Calculated properties

At the r2SCAN+rVV10 level, rhombohedral LuHBr (R-3m, #166) shows an isolated-layer ionization energy IE (work function if metallic) of 2.92 eV, a vacuum level offset ΔE_vac between the two sides of an isolated layer of 0.00 eV, a theoretical Eg(monolayer) − Eg(bulk) of 0.00 eV, a total magnetic moment per area of an isolated single layer of 0 μB per nm² and an exfoliation energy per unit area of 15.5 meV/Å^2.